Simulation summary

Formula, Symmetry, Functional, Remark, Result
iron(II) orthogermanate, Fd3̄m, PBE+U, in its own antiferromagnetic order, total magnetic moment 0.00 μB/formula unit
NdPd₂Ag₃, Imm2, r²SCAN, 4f moments left out, magnetic moment per formula unit 0.00 μB
CaCu₂Ga₅, Immm, r²SCAN, -, total magnetic moment per formula unit 0.00 μB
L12 Pt3Sn, Pm-3m, r²SCAN, -, total spin moment 0.00 μB per formula unit